Simulation summary

evGW@r2SCAN predicts that Zn<sub>3</sub>Pb<sub>3</sub>Se<sub>5</sub>Te [P3m1, No. 156] has a calculated smallest direct gap of 1.678 eV.
In experiments on Ga2O3 (R-3c), the smallest direct gap is 5.32 eV (corundum). HSE06 gives α-Ga2O3 [R-3c] a calculated least direct gap of 4.87 eV.